- AlRuF6 (R-3): r2SCAN cell volume (hexagonal axes) 274.1 Å³, number of formula units Z 3
- Sc3In3AlGaN8 (P2/m): r2SCAN cell volume (16 atoms) 180.0 Å³
- ordered Hf0.5Ti1.5Mn (P4/mmm): PBEsol cell volume (6 atoms) 88.62 Å³
- LaPd2GeSb (P4/nmm): r2SCAN cell volume (10 atoms) 210.9 Å³
- Ba2Mn(OH)6 (P21/c): r²SCAN+U cell volume (30 atoms) 329.4 Å³, volume per atom 10.98 Å³
- Sc5FeTe6 (P-31m): PBEsol cell volume (12 atoms) 286.8 Å³, volume per atom 23.90 Å³
- V3MoO6 (R32): r2SCAN cell volume (hexagonal axes, 60 atoms) 615.0 Å³, volume per atom 10.25 Å³
- TiCo4Pt (F-43m): PBEsol cell volume (Z = 4) 286.2 Å³
- In2B2PSb3 (P3m1): r2SCAN cell volume (Z = 1) 190.2 Å³, volume per atom 23.77 Å³
- SrMg2Bi2 (P-3m1): PBEsol+D3(BJ) cell volume 151.0 Å³, number of atoms in the cell 5
- Sb7GaP2As6 (Pmm2): r2SCAN cell volume (16 atoms) 461.3 Å³, volume per atom 28.83 Å³
- KSrTiRuO6 (Pmmm): r2SCAN cell volume (Z = 1) 118.7 Å³
- PTaO4 (Cm): PBEsol cell volume (Z = 2) 160.5 Å³
- TaRuO4 (Pmmm): PBEsol cell volume 133.3 Å³, number of formula units Z 2, volume per atom 11.11 Å³
- potassium disilicate (Cc): optB88-vdW cell volume (108 atoms) 1645 Å³
- MgCu2SiTe3S (Pc): MACE-MPA-0 (machine-learned potential) cell volume 418.7 Å³, number of formula units Z 2, volume per atom 26.17 Å³